First-principles data

Within PET-OMAD-S (machine-learned potential), Al2Mg3N4 (C2/c, #15) is found to have a volume of the unit cell of 389.3 Å³ and a number of formula units Z of 4.
Within GGA-PBEsol, Zr4Mg3 (I4/mmm, #139) is found to have a unit cell volume (Z = 2) of 311.9 Å³.
AlBaO3 (Pm-3m, #221) was studied in LDA, where its volume of the conventional unit cell equals 57.27 Å³, its number of atoms in the cell equals 5 and its volume per atom equals 11.45 Å³.
Within PBE0, LiNbRhGa (F-43m) is found to have a cell volume (Z = 4) of 224.5 Å³.
Sr2SeH2 (I4/mmm, #139) was studied in AM05, where its unit-cell volume (Z = 2) equals 198.8 Å³.
Within r²SCAN, YZrPt (P4/nmm) is found to have a conventional cell volume (6 atoms) of 145.7 Å³.
VMnMgF6 (P42nm, #102) was studied in r²SCAN+U, where its unit cell volume (18 atoms) equals 218.9 Å³.
GaAl2In9Te3Se9 (P31m, #157) was studied in PBE+D3(BJ), where its volume of the unit cell equals 698.3 Å³ and its number of atoms in the cell equals 24.
rutile-type cobalt difluoride was studied in GGA-PBEsol, where its unit cell volume (6 atoms) equals 67.64 Å³ and its volume per atom equals 11.27 Å³.
AuMgNaF6 (P312, #149) was studied in vdW-DF-C09, where its unit-cell volume equals 120.9 Å³, its number of atoms in the cell equals 9 and its volume per atom equals 13.44 Å³.
In2V2O7 (C2/m) was studied in r²SCAN+U, where its cell volume V equals 293.5 Å³ and its number of formula units Z equals 2.
Within GGA-PBEsol, Cu2NiCo4 (C2/m, #12) is found to have a conventional cell volume of 149.3 Å³, a number of atoms in the cell of 14 and a volume per atom of 10.67 Å³.
Within LDA, HfPdNiAl (F-43m) is found to have a unit cell volume (Z = 4) of 232.6 Å³.
Within rVV10, lead dibromide (R-3m, #166) is found to have a cell volume V (hexagonal axes, 9 atoms) of 321.2 Å³.
Within GGA-PBEsol, rhombohedral BaTiO3 (R3m) is found to have a unit cell volume (hexagonal axes) of 190.4 Å³ and a number of atoms in the cell of 15.
PtScGe (Pnma, #62) was studied in r²SCAN, where its volume of the conventional unit cell equals 208.3 Å³, its number of atoms in the cell equals 12 and its volume per atom equals 17.36 Å³.
InY3O6 (Ia-3, #206) was studied in r²SCAN0, where its cell volume V equals 1143 Å³ and its number of formula units Z equals 8.
hexagonal dinickel silicide was studied in GGA-PBE, where its cell volume (Z = 2) equals 66.19 Å³.
Within r²SCAN+U+rVV10, HfMoI2Br5 (P2/c) is found to have a conventional cell volume (18 atoms) of 677.7 Å³.
IrMgGe (Pnma, #62) was studied in r²SCAN, where its unit cell volume (Z = 4) equals 196.0 Å³.
Within rigid-ion Morse (force field), BaSrTiSnO6 (F-43m) is found to have a unit cell volume of 523.2 Å³ and a number of atoms in the cell of 40.
LaNi3PdGa (P2/m) was studied in r²SCAN, where its volume of the unit cell (6 atoms) equals 92.88 Å³.
In5Al7N7 (Cm) was studied in r²SCAN, where its cell volume V (Z = 8) equals 2230 Å³.
Ti8In2N7 (P-6m2, #187) was studied in LDA, where its conventional cell volume equals 186.3 Å³ and its number of atoms in the cell equals 17.